compound  space group  method  remark  result
tetragonal Sc5Co4Sn  P4/mmm, no. 123  r2SCAN  -  net moment 1.75 μB/formula unit
hexagonal CrS (chromous sulfide)  P63/mmc, no. 194  r²SCAN+SOC  not the ground state  total magnetic moment per formula unit 3.98 μB
CaYO(BO3)  Pnma  r²SCAN+rVV10  -  net magnetic moment 0.00 μB/formula unit
tetragonal BaAcGaO4  I4mm, no. 107  r2SCAN  -  net moment 0.00 μB/formula unit
monoclinic NpOsPt  Cm, no. 8  PBE  -  magnetic moment per formula unit 3.50 μB
tetragonal Ra4Ba2Au3As3  I4/mmm, no. 139  r²SCAN+rVV10  -  magnetic moment 0.00 μB per formula unit
MnNiSe2O8  P-3m1  PBEsol  not the ground state  net magnetic moment per formula unit 7.00 μB
orthorhombic PtAg24Sn7  Imm2, no. 44  r2SCAN  -  magnetic moment 0.00 μB/formula unit
HgAu2SiSe4  I222  r²SCAN+rVV10  -  magnetic moment 0.00 μB/formula unit
monoclinic Ba2CBi  C2, no. 5  r²SCAN+rVV10  -  net magnetic moment per formula unit 0.00 μB
trigonal Ni7Ga9  P-31m, no. 162  PBE  -  net magnetic moment 0.00 μB per formula unit
AlCrO4H2  P-3m1  r2SCAN  -  magnetic moment per formula unit 0.00 μB
cubic CoPdZn2  Fm-3m, no. 225  PBEsol  the magnetic order is undecided  net moment per formula unit 0.10 μB
hexagonal CaFe2Ni3  P6/mmm, no. 191  r2SCAN  -  net magnetic moment 7.53 μB/formula unit
tetragonal LaRh4In4  P4/nmm, no. 129  r2SCAN  -  magnetic moment per formula unit 0.00 μB
monoclinic NaCa3AlAs2Se2  C2/c, no. 15  r²SCAN+rVV10  -  total magnetic moment 0.00 μB per formula unit
Ca4TiGe3O12  R-3  r2SCAN  -  net moment per formula unit 0.00 μB
hexagonal LuMn6Ga2Sn4  P6/mmm, no. 191  r2SCAN  -  net magnetic moment 0.00 μB/formula unit
Ba2ZrTiO6  Fm-3m  HSE06  -  magnetic moment 0.00 μB per formula unit
trigonal Ga2ZrO3  P-3, no. 147  r2SCAN  -  magnetic moment 0.00 μB/formula unit
Pt2MnSi  I4/mmm  r2SCAN  -  total magnetic moment 0.00 μB/formula unit
cubic Sm2Hf2O7  Fd-3m, no. 227  HSE06  4f moments left out  net moment per formula unit 0.00 μB
orthorhombic ReOs  Pnma, no. 62  r2SCAN  -  net magnetic moment per formula unit 0.00 μB
monoclinic Ag3Cr3Se2STe3  Cm, no. 8  HSEsol  another spin order may be lower  net moment 9.0 μB/formula unit
Cu2ZnSiS4  Pmn21  HSE06  -  magnetic moment per formula unit 0.00 μB
tetragonal Ga2S3 (digallium trisulfide)  I4cm, no. 108  r2SCAN  -  magnetic moment 0.00 μB/formula unit
Cd6FeO8  I4/mmm  r²SCAN+U  -  magnetic moment per formula unit 4.00 μB
orthorhombic B3PO3  Amm2, no. 38  r2SCAN  -  net magnetic moment per formula unit 0.00 μB
monoclinic HgTe2O2F10  C2/c, no. 15  r²SCAN+rVV10  -  magnetic moment 0.00 μB per formula unit
hexagonal Er2CBi  P63/mmc, no. 194  r2SCAN  4f moments left out  magnetic moment 0.00 μB per formula unit
W2CoPt2Ni  P4mm  MGGAC  another spin order may be lower  magnetic moment 2.25 μB/formula unit
monoclinic Ba2CdNpO6  P21/c, no. 14  r2SCAN  -  magnetic moment 0.00 μB/formula unit